formula & symmetry & theory & result \\
\hline
AlICl4 & C2/c & r2SCAN+D4 & unit cell volume (Z = 4) 768.7 Å³ \\
triclinic Al1 I7 Te1 & P$\bar{1}$ & r2SCAN+D4 & unit cell volume 775.6 Å³; number of formula units Z 2 \\
monoclinic Au1 Cs1 Te3 & C2/c & PBEsol & unit-cell volume 720.1 Å³; number of atoms in the cell 20 \\
SrCaSn2Te2S2 & P2/m & vdW-DF2 & cell volume V 264.1 Å³; number of formula units Z 1 \\
orthorhombic Ru1 Sn4 Tl1 & Cmcm & r2SCAN+rVV10 & unit cell volume (Z = 4) 580.3 Å³ \\
monoclinic Cd1 Mg3 S2 Te3 Zn1 & Cm & r2SCAN+rVV10 & conventional cell volume 560.1 Å³; number of formula units Z 2 \\
tetragonal Nd1 Ni2 Sb2 & P4/nmm & r²SCAN & unit-cell volume (10 atoms) 197.5 Å³; volume per atom 19.75 Å³ \\
cubic Ag1 Li3 & Fm$\bar{3}$m & AM05 & conventional cell volume 260.5 Å³; number of formula units Z 4 \\